Simulation summary

MoSi2N4 on GaS
functional: r2SCAN+rVV10
binding energy Eb: 16.48 meV/Å²
d_interlayer: 3.334 Å
interface dipole energy: -0.071 eV

CaFI/SnSe2 bilayer
functional: r2SCAN+rVV10
binding energy Eb: 10.5 meV/Å²
d_interlayer: 3.69 Å
interface dipole energy: -0.0722 eV

GeH/ZrNCl bilayer
functional: r2SCAN+rVV10
binding energy Eb: 8.07 meV/Å²
d_interlayer: 2.65 Å
interface dipole energy: 0.0428 eV

WSe2/InSe bilayer
functional: r2SCAN+rVV10
binding energy Eb: 14.3 meV/Å²
d_interlayer: 3.52 Å
interface dipole energy: -0.0443 eV

PbI2/WSeTe bilayer
functional: r2SCAN+rVV10
binding energy Eb: 11.85 meV/Å²
d_interlayer: 3.847 Å
interface dipole energy: -0.011 eV

PtSTe/HfS2 bilayer
functional: r2SCAN+rVV10
remark: unreliable, as it has next to no gap
binding energy Eb: 14.7 meV/Å²
d_interlayer: 3.56 Å
interface dipole energy: -0.209 eV

W0.25Mo0.75Se2/HfSe2 bilayer
functional: r2SCAN+rVV10
binding energy Eb: 15.64 meV/Å²
d_interlayer: 3.494 Å
interface dipole energy: -0.05 eV

MoSeTe/Bi2Se3 bilayer
functional: r2SCAN+rVV10
remark: unreliable, as it has next to no gap
binding energy Eb: 15.54 meV/Å²
d_interlayer: 3.622 Å
interface dipole energy: -0.179 eV

MoTeSe on ZrS2
functional: r2SCAN+rVV10
binding energy Eb: 15.8 meV/Å²
d_interlayer: 3.36 Å
interface dipole energy: -0.113 eV

WTeSe/PdSe2 bilayer
functional: r2SCAN+rVV10
binding energy Eb: 16.18 meV/Å²
d_interlayer: 3.316 Å
interface dipole energy: -0.065 eV

BiTeBr/WSi2N4 bilayer
functional: r2SCAN+rVV10
binding energy Eb: 14.0 meV/Å²
d_interlayer: 3.36 Å
interface dipole energy: 0.0736 eV

Bi2Te3/PbBi2Te4 bilayer
functional: r2SCAN+rVV10
binding energy Eb: 14.0 meV/Å²
d_interlayer: 3.57 Å
interface dipole energy: 0.0146 eV